Calculated properties

| formula | space group | case | experiment | functional | remark | result |
|---|---|---|---|---|---|---|
| Sr3GaAl3 | C2/m | - | - | r²SCAN | - | states at the Fermi level per eV per atom of its element (Sr 4d) 0.37; states at the Fermi level per eV per atom of its element (Ga 4s) 0.007; states at the Fermi level per eV per atom of its element (Ga 4p) 0.21; states at the Fermi level per eV per atom of its element (Al 3p) 0.43 |
| Ga1 Nb1 O12 P2 S1 | Cc, #9 | - | - | r²SCAN | - | electron mass (along c) 2.7 m_e; electron mass (along b) 3.7 m_e; electron mass (normal to the bc plane) 46 m_e |
| C₂₄H₂₂I₆S₆ | P1̄, #2 | - | - | r2SCAN+rVV10 | - | energy above hull 130 meV/atom; cohesive energy 4.54 eV/atom; density 2.42 g/cm³; formation energy with spin-orbit coupling 0.009 eV/atom |
| silicon diselenide (SiSe₂) | I4̄2d, #122 | Se_Si center | - | r2SCAN+rVV10 with HSE06 band edges | - | transition level above valence band (-1/-2) 2.40 eV; transition level below conduction band (-1/-2) 0.87 eV |
| Sr2Ga2S5 | Pbca | at 300 K | - | r²SCAN | - | lattice thermal conductivity 1.5 W/(m K); isotopically pure lattice thermal conductivity 1.6 W/(m K); lattice thermal conductivity in 100 nm grains 1.1 W/(m K); lattice thermal diffusivity 0.96 mm²/s; isochoric heat capacity 1.60 MJ/(m³ K); heat capacity weighted anharmonic linewidth percent of frequency 2.2 |
| BaAg2OsCl8 | P-1 | - | - | r2SCAN+rVV10 shifted to the HSE06 gap | - | refractive index at long wavelengths 2.19; electronic permittivity 4.78; refractive index at 589 nm 2.08; birefringence at long wavelengths 0.200; birefringence at 589 nm 0.168; onset of direct absorption at 1 per μm 1.57 eV |
| TaNiZn | P-62m | - | - | r²SCAN | - | mean Bader basin volume (Ta) 14.5 Å³; mean Bader basin volume (Ni) 13.6 Å³; mean Bader basin volume (Zn) 12.9 Å³ |
| titanium tellurite (TiTe₃O₈) | Ia3̄, #206 | - | refractive index = 2.34 (winstanleyite, at 589 nm) | HSE06, of the electrons alone, at long wavelengths | - | birefringence 0.000; refractive index 2.129 |
| ordered IrSnSe₀.₅S₀.₅ | Pc, #7 | (010)-plane biaxial strain: -1.2% | - | HSE06 | - | lattice constant a 6.234 Å; lattice constant b 6.309 Å; lattice constant c 6.260 Å; density 10.69 g/cm³; mean distance to the nearest neighbour 2.448 Å; shortest distance from S to its first shell of neighbours 2.335 Å |
| rutile (titanium dioxide) | - | hole-type charge carriers | - | r2SCAN+SOC | - | highest power factor over relaxation time (300 K) 6.7 ×10¹⁰ W/(m K² s); highest power factor over relaxation time (600 K) 17 ×10¹⁰ W/(m K² s); highest power factor over relaxation time (900 K) 31 ×10¹⁰ W/(m K² s) |
| amorphous Co–Ti–B–P (67 at.% Co, 10 at.% Ti, 5 at.% B and 18 at.% P) | - | - | - | r²SCAN | a learned potential made the glass; this method failed its lab check | vibrational thermal conductivity at 300 K 0.85 W/(m K) |
| Co1 Fe1 Sc1 Zr1 | F4̄3m, #216 | - | - | r²SCAN | - | mean Bader basin volume (Sc) 10.5 Å³; mean Bader basin volume (Zr) 14.8 Å³; mean Bader basin volume (Fe) 19.0 Å³; mean Bader basin volume (Co) 18.9 Å³ |
| BaSnO₃(100) with a RuTe₂(100) overlayer | - | - | - | r2SCAN+rVV10 | - | work of separation 0.595 J/m²; shortest distance across 2.08 Å; interface dipole -0.0427 eV |
| cadmium sulfide (CdS) | R3m, #160 | (112̄0) surface plane, 8.2-Å-thick slab | bulk CdS (phase not stated): band gap = 2.4 eV (bulk crystal) | HSEsol | - | theoretical band gap 2.65 eV |
| Ca1 P7 | P2₁/c, #14 | - | - | HSE06+SOC | - | undoped Seebeck coefficient (900 K) -217 μV/K |
| BaPt2Ga2 | I4/mmm | K substituting for Ba, 1 in 5 | - | PET-MAD-S 1.6 (machine-learned potential) | - | substitution energy 1.83 eV |
| chromium trihydride (CrH₃) | Pm3̄m, #221 | - | - | r²SCAN | - | volume 5.3 Å³ per atom |
| In1 Pd2 Ti1 | P4/mmm, #123 | - | - | PBEsol | - | resistivity at 300 K 43.3 μΩ cm |
| C3 Ge3 Nb4 Zr2 | C2/c, #15 | - | - | r²SCAN | - | field gradient Vzz (Zr) -1.30 ×10²¹ V/m²; field gradient's asymmetry (Zr) 0.84; quadrupole coupling size (Zr) 5.53 MHz; highest NQR line (Zr) 1.50 MHz |
| Y3ScO6 | R-3 | - | - | HSE06 | - | theoretical band gap 6.26 eV |
| Ag2 Ca3 Ni7 | R3̄m, #166 | - | - | r²SCAN | - | energy of formation -0.07 eV per atom |
| Nb1 Ru1 V1 | P4/nmm, #129 | - | - | r²SCAN | - | plasma frequency 4.60 eV; rms Fermi velocity 4.09 ×10⁵ m/s; resistivity times mean free path 10.4 ×10⁻¹⁶ Ω m²; lowest plasma frequency 2.50 eV; highest plasma frequency 5.34 eV; resistivity times mean free path along best axis 7.69 ×10⁻¹⁶ Ω m² |
| C18 Ru12 Th11 | I4̄3m, #217 | - | - | r²SCAN | - | mean Bader charge (Th) 2.00 e; mean Bader charge (Ru) 0.00 e; mean Bader charge (C) -1.23 e |
| O4 V1 Zr1 | P2/c, #13 | - | - | r2SCAN+U | - | field gradient Vzz (Zr) -7.09 ×10²¹ V/m²; field gradient's asymmetry (Zr) 0.61; quadrupole coupling size (Zr) 30.2 MHz; highest NQR line (Zr) 8.50 MHz; field gradient Vzz (V) 4.85 ×10²¹ V/m²; field gradient's asymmetry (V) 0.48 |